wurtzite BN, biaxial ε∥ = +1.6%, (11-20) plane; GFN1-xTB (tight binding); hole mass (harmonic mean over directions) 0.990 m_e; energy relative to the unstrained cell 9.260 meV/atom; mean in-plane stress, positive in tension 15.29 GPa
rock salt LiCl [Fm-3m, cubic], biaxial ε∥ = +3.6%, (001) plane; r²SCAN (remark: doubtful); hole mass (harmonic mean over directions) 1.154 m_e
Al1 B2 N2 P1 [I-4m2, tetragonal]; r²SCAN; hole mass (harmonic mean over directions) 0.380 m_e
Al1 Ga1 In2 O6 [P-6m2, hexagonal]; PBEsol+D3(BJ)-ATM; hole mass (harmonic mean over directions) 1.823 m_e; shear modulus (Hill average) 84.17 GPa; Young's modulus (Hill average) 221.2 GPa; elastic constant C11 295.7 GPa; elastic constant C12 160.4 GPa
Na2Te [Fm-3m]; PBE+D3(BJ); hole mass (harmonic mean over directions) 0.650 m_e
2H-AlN, biaxial ε∥ = +1%, (0001) plane; LDA; hole mass (harmonic mean over directions) 0.666 m_e; energy relative to the unstrained cell 2.889 meV/atom; mean in-plane stress, positive in tension 4.497 GPa
zinc-blende AlAs [F-43m], -3% uniaxial strain along [111], other dimensions held; TASK; hole mass (harmonic mean over directions) 0.308 m_e
Ca1 Mg1 O2 [R-3m, rhombohedral]; LDA; hole mass (harmonic mean over directions) 0.890 m_e